Compound & Space group & Method & Result \\
\hline
Hf$_3$Zr$_3$Zn$_2$O$_2$ & Cm & DFT-HSE06 & cell volume V (20 atoms) 332.6 Å³; volume per atom 16.63 Å³ \\
Cs$_4$TlSb$_3$ & Pmm2 & DFT-r2SCAN & conventional cell volume 392.9 Å³; number of formula units Z 1 \\
HfMoCu & P4/nmm & PET-MAD-S 1.6 (machine-learned potential) & unit-cell volume (6 atoms) 96.82 Å³ \\
KNaH$_2$SeS & Pm & DFT-PBE & cell volume V (6 atoms) 143.3 Å³; volume per atom 23.89 Å³ \\
V$_6$O$_{13}$ & C2/m & vdW-DF2 & unit cell volume 465.1 Å³; number of atoms in the cell 38 \\
CrTaO$_5$ & P4/n & r²SCAN+U+rVV10 & unit cell volume 176.7 Å³; number of atoms in the cell 14; volume per atom 12.62 Å³ \\
CdI2-type HfS$_2$ & - & DFT (LDA) & cell volume (Z = 1) 60.79 Å³ \\
NdIrP & I4$_1$md & DFT-r2SCAN & volume of the conventional unit cell 238.6 Å³; number of formula units Z 4; volume per atom 19.88 Å³ \\
TiTcO$_4$ & I4$_1$md & DFT-r2SCAN & cell volume V 258.2 Å³; number of atoms in the cell 24; volume per atom 10.76 Å³ \\
CaNiPb & P4/nmm & WC & cell volume V (6 atoms) 133.8 Å³; volume per atom 22.30 Å³ \\
Sr$_2$Zn$_3$CdO$_6$ & C2 & AM05 & cell volume V (24 atoms) 311.4 Å³ \\
Zn & P$\bar{3}$m1 & DFT-r2SCAN & cell volume V 73.25 Å³; number of atoms in the cell 5 \\
CaMg6Pr & P-6m2 & DFT-PBEsol & unit-cell volume (8 atoms) 208.3 Å³ \\
YScGaN3 & I4mm & DFT (LDA) & unit-cell volume 140.9 Å³; number of atoms in the cell 12; volume per atom 11.74 Å³ \\
Ti$_8$In$_4$CN$_3$ & P$\bar{3}$m1 & DFT-r2SCAN & unit cell volume (16 atoms) 232.2 Å³ \\
Zn$_{12}$(NH$_2$)$_{12}$ClF$_{11}$ & Cm & DFT-r2SCAN & unit-cell volume (Z = 2) 1495 Å³ \\